Calculated properties

crystal	symmetry	method	interband ε2 averaged over 800–2500 nm
SrCa2Ga6	P6/mmm	r2SCAN	14
orthorhombic Sc2Nb3Ge3	Amm2	r2SCAN	33